Calculated properties

compound & space group & functional & unit-cell volume [Å³] & number of atoms in the cell \\
\hline
niobium tantalum carbide Nb2TaC2 & C2/c & PET-OMat-S (machine-learned potential) & 265.6 & 20 \\